When AlZnZr<sub>2</sub> [I4/mmm] is calculated with r2SCAN meta-GGA, the absorption cross section per particle volume (C<sub>abs</sub>/V) for a small sphere immersed in water, 400 to 700 nm is 15 μm²/μm³ and the absorption cross section per particle volume (C<sub>abs</sub>/V) for a small sphere immersed in water, 700 to 1350 nm is 6.2 μm²/μm³.
When Sr<sub>2</sub>Sb<sub>2</sub>S<sub>5</sub> [P2<sub>1</sub>/c] is calculated with r2SCAN+rVV10, the m<sub>e</sub>* (DOS) is 3.0 m₀, the N<sub>C</sub> (300 K) is 1.3e+20 cm⁻³, the ΔE to next CB is 0.00 eV, the hole effective mass m<sub>p</sub>* is 0.83 m₀, the effective hole mass for density of states calculations is 2.2 m₀ and the effective DOS N<sub>v</sub> (T = 300 K) is 8e+19 cm⁻³.